First-principles data

rhombohedral Cu4InP10 (R3m) / r2SCAN meta-GGA / density of states at the Fermi level: 0.31 per eV per atom
triclinic Pt2AgAu4 (P1) / r2SCAN meta-GGA / nearest-neighbour Pt–Pt distance: 2.77 Å / first-neighbor distance r(Pt–Au): 2.83 Å / first-neighbor distance r(Ag–Au): 2.85 Å
quadruple perovskite YCu3Fe4O12 (Im-3) / r²SCAN+U / hydrostatic pressure coefficient of the energy gap: -7.2 meV/GPa / calculated volumetric deformation potential of the energy gap: 1.52 eV / calculated dE_g^dir/d ln V: 1.68 eV / slope of ln(magnetic moment) vs. ln(volume): 0.14 / bulk modulus: 211 GPa
triclinic MoO(SO4) (P-1) / r²SCAN+U / hydrostatic pressure coefficient of the energy gap: -30.4 meV/GPa / calculated volumetric deformation potential of the energy gap: 1.39 eV / calculated dE_g^dir/d ln V: 1.39 eV / slope of ln(magnetic moment) vs. ln(volume): 0.00 / bulk modulus: 45.6 GPa
C17H8Br2F4O2 (P-1) / r²SCAN+rVV10 / 2p orbital population per C atom (occupied states): 2.6 / centre of gravity of the occupied C 2p states with respect to the top of the valence band: -5.01 eV / 1s orbital population per H atom (occupied states): 0.7 / centre of gravity of the occupied H 1s states with respect to the top of the valence band: -5.19 eV / 2p orbital population per O atom (occupied states): 4.6 / centre of gravity of the occupied O 2p states with respect to the top of the valence band: -3.23 eV
rhombohedral CsTmS2 (R-3m), self-trapped electron polaron / r²SCAN+rVV10 (remark: no self-trapped carrier was found) / polaron binding energy: 0.00 eV
cubic MoRe2Al (Fm-3m), (111) surface / r2SCAN meta-GGA / surface energy γ: 3.07 J/m²
tetragonal Sr2ScO3F (P4/nmm) / SevenNet-0 (machine-learned potential) / formation energy: -3.31 eV atom⁻¹